DFT results

Calculations on hexagonal intermetallic Ta₃W₂Al₃ [P6₃/mcm] with DFT-PBE yield a total magnetic moment per atom of 0.00 μB/atom.

With r2SCAN0, we obtain for cubic potassium thallium scandium fluoride K₂TlScF₆ [F-43m] a total magnetic moment per atom of 0.00 μB/atom.

With r2SCAN+D4, we obtain for Cu3I4 [P-43m] a total magnetic moment per atom of 0.00 μB/atom.

With DFT-r2SCAN, we obtain for monoclinic CdTiGeO₅ [Cc] a total magnetic moment per atom of 0.00 μB/atom.

Calculations on Eu2C6SF [P3m1] with DFT-r2SCAN yield a total magnetic moment per atom of 1.37 μB/atom.

Calculations on tetragonal ytterbium iron ruthenium phosphide YbFeRuP₂ [I-4m2] with DFT-r2SCAN yield a total magnetic moment per atom of 0.00 μB/atom.

Calculations on orthorhombic barium mercury arsenide Ba₂HgAs₂ [Pmmn] with DFT-r2SCAN yield a total magnetic moment per atom of 0.00 μB/atom.

With DFT-r2SCAN, we obtain for hexagonal intermetallic ScNi₄Be [P6/mmm] a total magnetic moment per atom of 0.00 μB/atom.